Calculated properties

According to HSE06, the In(Ta) defect in amorphous Ta₂₈.₅₇O₇₁.₄₃ (site-averaged) (remark: this method failed its lab check; a learned potential made the glass) has an effective Hubbard U in charge state -3 of -0.86 eV.

According to HSE06, the Zr(Al) defect in amorphous Zr₁₈.₁₈Al₁₈.₁₈O₆₃.₆₄ (site-averaged) (remark: this method failed its lab check; a learned potential made the glass; only 3 of 6 sites gave a value) has an effective Hubbard U in charge state 0 of 0.05 eV.